Computed values

CoAl2 in Cmcm; PET-OMat-S (machine-learned potential); unit cell volume (12 atoms): 155.9 Å³